According to r2SCAN, the (011) surface of GaRu2Sc8 in Imm2, orthorhombic (terminated by a half layer of Sc over ScRu and, on the other side, terminated by a half layer of Sc over Ga) has a mean surface energy of 1.45 J/m² and a mean tensile surface stress averaged over directions of 1.5 N/m.
At the r2SCAN level, the (110) surface of φ-In2Ag (terminated by In over 2 Ag and, on the other side, terminated by 2 In over In) shows a mean surface energy of 0.55 J/m² and a mean tensile surface stress averaged over directions of 0.8 N/m.
At the r2SCAN level, the (111) surface of CoLuC2 in Amm2, orthorhombic (terminated by C over C and Lu and, on the other side, terminated by Co over Lu) shows a mean surface energy of 1.80 J/m² and a mean tensile surface stress averaged over directions of 0.5 N/m.
At the r2SCAN level, the (111) surface of PdRuNb6 in Pm-3, cubic (terminated by Pd over 3 Nb and, on the other side, terminated by 3 Nb over Ru) shows a mean surface energy of 2.65 J/m² and a mean tensile surface stress averaged over directions of 3.3 N/m.
At the r2SCAN level, the (111) surface of GdAg2In in Fm-3m (ending in Gd over Ag and, on the other side, ending in Ag over In) shows a mean surface energy of 1.13 J/m² and a mean tensile surface stress averaged over directions of 1.9 N/m.
According to r2SCAN, the (001) surface of GaCr2V3 in P4/mmm, tetragonal (terminated by Ga over V and, on the other side, terminated by V over Cr) has a mean surface energy of 2.11 J/m² and a mean tensile surface stress averaged over directions of 3.0 N/m.
According to r2SCAN, the (101) surface of RhMnSrGe2 in I-4m2, tetragonal (terminated by Mn over Ge, Ge, Rh, Sr, Mn, Ge, Ge, Rh and Sr and, on the other side, terminated by Sr over Rh and Ge) has a mean surface energy of 1.17 J/m² and a mean tensile surface stress averaged over directions of 0.5 N/m.